Calculated properties

formula, space group, functional, remark, result
Cr8Se13, P3, DFT-r2SCAN, -, conventional cell volume 852.6 Å³; number of formula units Z 2; volume per atom 20.30 Å³
Sr2CdO3, "P-3m1, trigonal", OFR2, -, unit cell volume (6 atoms) 92.70 Å³
VPt3S2Se6, "Pm, monoclinic", rVV10, -, unit cell volume 253.8 Å³; number of formula units Z 1
spinel CdIn2S4, -, DFT (LDA), -, volume of the unit cell (Z = 8) 1241 Å³; volume per atom 22.16 Å³
Sc5Ru4Au, P4/mmm, PET-OMat-S (machine-learned potential), -, volume of the conventional unit cell (Z = 1) 171.4 Å³
Mn3FeC2, "Pm, monoclinic", DFT-r2SCAN, -, cell volume V 60.96 Å³; number of formula units Z 1
LaHfGa2, "Cmmm, orthorhombic", HISS, -, unit cell volume (Z = 2) 177.4 Å³
fcc Pd, -, BLYP, -, unit cell volume 65.50 Å³; number of atoms in the cell 4
CuFeCl4, "Cmmm, orthorhombic", AM05, doubtful: it relaxed to a cell whose proportions differ from the given one's by over 8%, unit cell volume (12 atoms) 262.5 Å³
HfZn3, "Pm-3m, cubic", SOGGA, -, cell volume V (4 atoms) 62.18 Å³
Ba2Mo2PO5, "P4/mmm, tetragonal", MS-PBEl, -, unit-cell volume 148.5 Å³; number of atoms in the cell 10; volume per atom 14.85 Å³
TiVSi4, "Amm2, orthorhombic", DFT-PBEsol, -, unit cell volume (Z = 2) 160.6 Å³